Computed values

Compound	Symmetry	Functional	States at Fermi level with spin-orbit coupling [per eV per atom]
orthorhombic CaAu4Ge	Pmma, no. 51	r2SCAN	0.35